First-principles data

Within rSCAN, PtPN in #198 (remark: doubtful: it includes the strain energy of another functional's geometry) is found to have a formation enthalpy of -0.38 eV per atom.
Ni<sub>2</sub>AgGa<sub>2</sub> intermetallic in #127 was studied in DFT-r2SCAN, where its main component V<sub>zz</sub> of the EFG tensor at Ga equals -3.43 ×10²¹ V/m², its (V<sub>xx</sub> − V<sub>yy</sub>)/V<sub>zz</sub> at the Ga site equals 0.00, its magnitude of the Ga quadrupole coupling constant equals 14.2 MHz and its highest nuclear quadrupole resonance frequency of gallium equals 7.10 MHz.
Within DFT-r2SCAN, SrHfGeO5 in C2/c is found to have an electron Fröhlich coupling constant of 2.41, an electron polaron binding energy of 145 meV, a polaron effective mass m*<sub>p</sub> (electron) of 0.72 m₀, a dimensionless Fröhlich hole–phonon coupling constant of 4.76, a hole polaron binding energy of 305 meV and an effective LO phonon energy ħω_LO of 58 meV.
Cu3Nb2O8 in P-1 was studied in r²SCAN+U with the gap of HSE06, with independent particles, where its imaginary part of the film's refractive index at 193 nm equals 1.23 and its n<sub>film</sub>(193 nm) equals 2.62.
Within DFT-r2SCAN, chalcopyrite CdSnP<sub>2</sub> is found to have a fraction of the positive contribution to thermal expansion canceled by modes with negative Grüneisen parameters at 300 K (r2SCAN) of 15 %, a mean linear thermal expansion coefficient at 300 K within the full quasi-harmonic approximation (r2SCAN) of 5.6 ×10⁻⁶ K⁻¹, a largest principal value of the r²SCAN thermal expansion tensor at 300 K of 6.2 ×10⁻⁶ K⁻¹, a lowest linear thermal expansion coefficient in any direction at 300 K (r2SCAN) of 4.2 ×10⁻⁶ K⁻¹ and a lowest axial thermal expansivity at 300 K from DFT with the r2SCAN functional of 4.2 ×10⁻⁶ K⁻¹.
Ba<sub>2</sub>InBi<sub>2</sub> intermetallic in #127 was studied in r²SCAN+rVV10, where its bulk elastic modulus equals 32 GPa.
Se<sub>8</sub>S in #5 was studied in DFT-r2SCAN, where its bulk elastic modulus equals 14 GPa.
Within DFT-r2SCAN, Cu3Pd4O12 in Im-3 is found to have a main component V<sub>zz</sub> of the EFG tensor at Cu of -10.7 ×10²¹ V/m², a (V<sub>xx</sub> − V<sub>yy</sub>)/V<sub>zz</sub> at the Cu site of 0.03, a magnitude of the Cu quadrupole coupling constant of 56.7 MHz, a highest nuclear quadrupole resonance frequency of copper of 28.4 MHz, a main component V<sub>zz</sub> of the EFG tensor at O of -19.2 ×10²¹ V/m² and a (V<sub>xx</sub> − V<sub>yy</sub>)/V<sub>zz</sub> at the O site of 0.24.
Ag2InAlSe4 in I-4 was studied in r²SCAN + SOC (remark: The undoped crystal's own electrons and holes change the coefficient by 10 μV/K or more up to 10¹⁸ per cm³ at 900 K, and the second set's often at heavier doping and lower temperature too. Those values hang on the gap, and on giving electrons and holes the same relaxation time. r2SCAN usually makes a gap too narrow. HSE06 gives these bands a gap of 1.57 eV), where its Seebeck coefficient S of the undoped material at 600 K equals -678 μV K⁻¹ and its Seebeck coefficient S of the undoped material at 900 K equals -462 μV K⁻¹.
lead cadmium selenide (Pb<sub>2</sub>CdSe<sub>3</sub>) in #164 was studied in DFT-PBEsol, where its cell volume per atom equals 26.3 Å^3/atom.
Within r²SCAN+rVV10, Zr(0001)/Cu<sub>2</sub>WS<sub>4</sub>(001) (remark: this method failed a lab check: work of separation) is found to have a work of separation of 2.20 J/m^2.
antiperovskite Ni<sub>3</sub>InN was studied in DFT-r2SCAN, where its shortest Ni–N distance equals 1.92 Å and its shortest Ni–In distance equals 2.71 Å.